First-principles data

formula & space group & method & result \\
\hline
LiSbF6 & R-3 & r²SCAN & unit cell volume (hexagonal axes, 24 atoms) 303.7 Å³; volume per atom 12.65 Å³ \\
Pt2GeSi & Pmc2_1 & GGA-PBEsol & unit-cell volume 248.7 Å³; number of formula units Z 4 \\
PdPtGe & Pm & PET-OMat-S (machine-learned potential) & unit-cell volume (9 atoms) 141.4 Å³ \\
carlinite (Tl2S) & - & optB88-vdW & unit cell volume (hexagonal axes) 2481 Å³; number of atoms in the cell 81 \\